Calculated properties

Within PBEsol, SrCP<sub>2</sub> (R-3m, rhombohedral) is found to have a lowest zone-centre optic mode frequency (negative when imaginary) of 98.28 cm-1.